Calculated properties

According to r2SCAN with spin–orbit coupling, mobile electrons in HgAg4Ge2S7 (space group Cc) has a thermopower at 300 K for a doping level of 1e+18 cm⁻³ of -268 uV/K, a thermopower at 300 K for a doping level of 1e+19 cm⁻³ of -105 uV/K and a thermopower at 300 K for a doping level of 1e+20 cm⁻³ of -30 uV/K.